Calculated properties

Calculations on holes in Ca2Zr3O8 (C2/m) with HSE06 + spin-orbit coupling yield an absolute Seebeck coefficient S(T = 600 K) at doping level N = 1e+18 cm⁻³ of 802 μV/K, an absolute Seebeck coefficient S(T = 600 K) at doping level N = 1e+19 cm⁻³ of 604 μV/K, an absolute Seebeck coefficient S(T = 600 K) at doping level N = 1e+20 cm⁻³ of 406 μV/K and an absolute Seebeck coefficient S(T = 600 K) at doping level N = 1e+21 cm⁻³ of 207 μV/K. With r2SCAN + spin-orbit coupling, we obtain for Cu2HgSiSeS3 (#8) (remark: The undoped crystal's own electrons and holes change the coefficient by 10 μV/K or more up to 10¹⁸ per cm³ at 600 K and up to 10¹⁹ at 900 K, and the second set's often at heavier doping and lower temperature too. Those values, of which some even have their sign reversed, hang on the gap, and on giving electrons and holes the same relaxation time. r2SCAN usually makes a gap too narrow. HSE06 gives these bands a gap of 1.39 eV) an undoped electrical conductivity over relaxation time at room temperature of 2.2e-05 ×10¹⁸ per Ω m s, an undoped electrical conductivity over relaxation time at 600 K of 0.022 ×10¹⁸ per Ω m s and an undoped electrical conductivity over relaxation time at 900 K of 0.28 ×10¹⁸ per Ω m s.